Q: What does r2SCAN meta-GGA give for hexagonal LaNiP (P63/mmc)?
A: The bulk modulus is 113 GPa.

Task: estimate the r2SCAN meta-GGA result for tetragonal CuNi2Zn (P4/mmm).
Answer: bulk modulus 182 GPa

Q: What does r2SCAN meta-GGA give for tetragonal BiPd6Ti (P4/mmm)?
A: The bulk modulus is 160 GPa.

Task: estimate the r2SCAN meta-GGA result for LiGdCl2 (P63/mmc).
Answer: bulk modulus 43 GPa